Computed values

formula  space group  method  undoped Seebeck coefficient at 600 K in the density-of-states scattering model [μV K⁻¹]  undoped Seebeck coefficient at 900 K in the density-of-states scattering model [μV K⁻¹]
AlPd2SbZr2  #122  HSE06 with spin–orbit coupling  -649  -456